Computed values

With HSE06, we obtain for SnHf$_{2}$C MAX phase a formation energy from the elements of -0.84 eV per atom. Calculations on HfSiS$_{4}$ (space group I4$_{1}$/amd) with PBEsol yield a formation energy from the elements of -1.06 eV per atom. Calculations on ZrSe (space group Cmcm) with AM05 (remark: doubtful: it includes the strain energy of another functional's geometry) yield a formation energy from the elements of -1.38 eV per atom. Calculations on Fe$_{2}$CoO$_{4}$ (space group Imma) with r2SCAN yield a formation energy from the elements of -1.56 eV per atom. Experimentally, Fe2CoO4 (Fd-3m) has a formation enthalpy of -1.61 eV/atom (298 K). Calculations on Zr3Ni6Ge5 (space group Pmmn) with r2SCAN yield a formation energy from the elements of -0.64 eV per atom. Calculations on TiMnNa$_{2}$S$_{4}$ (space group P2/m) with r2SCAN yield a formation energy from the elements of -1.41 eV per atom. With PBEsol, we obtain for Bi$_{2}$In$_{2}$S$_{2}$SeTe$_{3}$ (space group Imm2) (remark: doubtful: it relaxed to a cell whose proportions differ from the given one's by over 8%) a formation energy from the elements of -0.14 eV per atom. With r2SCAN, we obtain for Al$_{7}$Co$_{2}$Fe$_{2}$ (space group C2/m) a formation energy from the elements of -0.30 eV per atom. Calculations on Fe$_{2}$ZnS$_{4}$ (space group Ama2) with r2SCAN yield a formation energy from the elements of -0.59 eV per atom. With HSE06, we obtain for HfZrC (space group Pmn21) a formation energy from the elements of -0.70 eV per atom. Calculations on CdCuCsSe$_{2}$ (space group Cmme) with r2SCAN yield a formation energy from the elements of -0.84 eV per atom. Calculations on Pd2AuInSn (space group P3m1) with r2SCAN yield a formation energy from the elements of -0.41 eV per atom. Calculations on Mn2OF2 (space group C2/c) with r²SCAN+U yield a formation energy from the elements of -2.50 eV per atom. Calculations on La$_{2}$SiO$_{4}$ (space group P1) with r2SCAN yield a formation energy from the elements of -3.33 eV per atom. With r²SCAN+rVV10, we obtain for Sn$_{3}$CaS$_{4}$ (space group Pm) a formation energy from the elements of -0.96 eV per atom. With r²SCAN+U+rVV10, we obtain for Co8CrTi4Si16O51 (space group P1) a formation energy from the elements of -2.59 eV per atom. Calculations on GaFe$_{3}$Zr$_{2}$ (space group P6$_{3}$/mmc) with r2SCAN yield a formation energy from the elements of -0.33 eV per atom. With r²SCAN+D4, we obtain for B2 AgLa a formation energy from the elements of -0.24 eV per atom. Calculations on K8Li8Pb7TaF48 (space group C2) with PBE0 yield a formation energy from the elements of -2.61 eV per atom. With r2SCAN, we obtain for WZnMg$_{2}$N$_{4}$ (space group I$\bar{4}$2m) a formation energy from the elements of -0.82 eV per atom. With HSE06, we obtain for Ta2CoNi3 (space group R-3m) a formation energy from the elements of 0.00 eV per atom. With PBEsol+D3(BJ), we obtain for HgCd$_{2}$Mg$_{2}$S$_{5}$ (space group Cm) (remark: doubtful: it includes the strain energy of another functional's geometry) a formation energy from the elements of -0.89 eV per atom. With r2SCAN, we obtain for MnFe$_{2}$Si (space group P4/mmm) a formation energy from the elements of -0.22 eV per atom. Calculations on Sc$_{5}$Se$_{4}$ (space group I4/m) with r2SCAN yield a formation energy from the elements of -1.51 eV per atom. Calculations on ZnAu2F8 (space group P21/c) with r2SCAN yield a formation energy from the elements of -1.58 eV per atom. With r²SCAN+rVV10, we obtain for ZrMnTlTe$_{3}$ (space group Cmcm) a formation energy from the elements of -0.73 eV per atom. Calculations on AgLaSb$_{2}$ (space group P4/nmm) with LAK yield a formation energy from the elements of -0.74 eV per atom. Calculations on BiIrRbO$_{6}$ (space group P312) with MACE-MPA-0 (machine-learned potential) yield a formation energy from the elements of -1.11 eV per atom. With PBEsol, we obtain for ordered Ga$_{0.2}$Al$_{0.8}$N (space group I4/m) a formation energy from the elements of -1.13 eV per atom. With r²SCAN+rVV10, we obtain for UTl$_{2}$NaS$_{4}$ (space group P2/m) a formation energy from the elements of -1.16 eV per atom. Calculations on SbTeO (space group I4/mmm) with r2SCAN (remark: doubtful) yield a formation energy from the elements of -0.59 eV per atom. Calculations on RbOsF6 (space group R-3m) with vdW-DF-C09 yield a formation energy from the elements of -2.35 eV per atom.